When Sr5Ga2Bi in I4/mcm is calculated with r²SCAN+rVV10, the volume of the unit cell (Z = 4) is 1128 Å³.

We ran rev-vdW-DF2 on Sn<sub>2</sub>OS in P-4m2 and found that its volume of the unit cell (Z = 1) is 88.37 Å³.

When Li<sub>3</sub>Ge in Fm-3m is calculated with PBEsol (remark: doubtful), the volume of the unit cell is 233.7 Å³, the number of atoms in the cell is 16 and the volume per atom is 14.61 Å³.

We ran PBEsol on NaGeSb in P6<sub>3</sub>mc and found that its volume of the unit cell is 164.6 Å³, its number of atoms in the cell is 6 and its volume per atom is 27.43 Å³.

When CuIn<sub>3</sub>P<sub>2</sub>Se<sub>2</sub> in P-4m2 is calculated with r²SCAN+rVV10, the volume of the unit cell is 198.9 Å³, the number of formula units Z is 1 and the volume per atom is 24.86 Å³.

We ran r²SCAN on CeFeH<sub>5</sub> in Immm and found that its volume of the unit cell (14 atoms) is 115.8 Å³.

We ran rev-vdW-DF2 on TaW<sub>3</sub>S<sub>2</sub>Se<sub>6</sub> in P-6m2 and found that its volume of the unit cell (Z = 1) is 243.6 Å³ and its volume per atom is 20.30 Å³.

When RaGe<sub>6</sub>N<sub>8</sub> in Imm2 is calculated with r²SCAN, the volume of the unit cell (Z = 2) is 420.3 Å³.

When Sn2STe in Cm is calculated with PET-OMat-S (machine-learned potential), the volume of the unit cell is 232.5 Å³, the number of atoms in the cell is 8 and the volume per atom is 29.06 Å³.

We ran r²SCAN on Ga<sub>3</sub>SiO<sub>6</sub> in R-3 and found that its volume of the unit cell (hexagonal axes) is 604.2 Å³ and its number of atoms in the cell is 60.

We ran r²SCAN+D3(BJ) on MoNb<sub>2</sub>WSe<sub>8</sub> in Pmm2 and found that its volume of the unit cell is 254.7 Å³ and its number of formula units Z is 1.

We ran r²SCAN+U on MnFeO(PO<sub>4</sub>) in C2/c and found that its volume of the unit cell is 367.0 Å³ and its number of atoms in the cell is 32.

We ran r²SCAN on VMo<sub>5</sub>Sn<sub>2</sub> in P-4m2 and found that its volume of the unit cell (8 atoms) is 130.4 Å³.

We ran MACE-MPA-0 (machine-learned potential) on CoAg in Pmmn and found that its volume of the unit cell is 58.62 Å³ and its number of formula units Z is 2.

When Cr<sub>4</sub>Fe<sub>5</sub> in I4/mmm is calculated with r²SCAN, the volume of the unit cell is 206.2 Å³ and the number of formula units Z is 2.

We ran GFN1-xTB (tight binding) on ordered Si<sub>0.5</sub>Sn<sub>0.375</sub>Ge<sub>0.125</sub> in P1 and found that its volume of the unit cell (8 atoms) is 204.8 Å³.

We ran r²SCAN on La3Pd20Si6 in Fm-3m and found that its volume of the unit cell is 1888 Å³, its number of atoms in the cell is 116 and its volume per atom is 16.28 Å³.

We ran HSE06 on La3Si2 in P4/mbm and found that its volume of the unit cell is 281.8 Å³ and its number of atoms in the cell is 10.

We ran r²SCAN on triclinic Ag4TeSeS6 in P1 and found that its volume of the unit cell is 276.2 Å³ and its number of formula units Z is 1.

We ran PBE on Cu2SeTe in P-6m2 and found that its volume of the unit cell is 76.26 Å³, its number of atoms in the cell is 4 and its volume per atom is 19.07 Å³.

When C<sub>14</sub>N<sub>2</sub>H<sub>6</sub>SeS in P1 is calculated with rVV10, the volume of the unit cell is 272.3 Å³ and the number of atoms in the cell is 24.

We ran MS0 on Cd<sub>3</sub>HgS<sub>3</sub>Se in Amm2 and found that its volume of the unit cell is 424.6 Å³ and its number of atoms in the cell is 16.

We ran r²SCAN on Ga<sub>4</sub>Zr<sub>3</sub>O<sub>12</sub> in P4/nbm and found that its volume of the unit cell (38 atoms) is 467.4 Å³.

When RbKS<sub>5</sub> in Cm is calculated with PBEsol, the volume of the unit cell is 421.5 Å³ and the number of formula units Z is 2.

When V<sub>2</sub>Pt<sub>3</sub> in I4/mmm is calculated with BEEF-vdW, the volume of the unit cell is 146.9 Å³ and the number of formula units Z is 2.

When Y7ScO12 in C2/c is calculated with r²SCAN, the volume of the unit cell (80 atoms) is 1162 Å³.

We ran LDA on ZrTiSe4 in P-4m2 and found that its volume of the unit cell (6 atoms) is 129.1 Å³ and its volume per atom is 21.51 Å³.

We ran MACE-MPA-0 (machine-learned potential) on Ti<sub>3</sub>Ge in Pm-3n and found that its volume of the unit cell (Z = 2) is 123.6 Å³ and its volume per atom is 15.45 Å³.

When ZnSnO in R3m is calculated with r²SCAN+rVV10, the volume of the unit cell (hexagonal axes, 9 atoms) is 149.8 Å³.

We ran LDA on AlYO<sub>3</sub> in P3m1 and found that its volume of the unit cell (Z = 1) is 57.01 Å³ and its volume per atom is 11.40 Å³.

When SbAsTe3 in P21/m is calculated with PBEsol, the volume of the unit cell is 307.9 Å³ and the number of atoms in the cell is 10.

When LaBiO<sub>2</sub>Cl<sub>2</sub> in P4mm is calculated with r²SCAN, the volume of the unit cell (6 atoms) is 115.4 Å³ and the volume per atom is 19.23 Å³.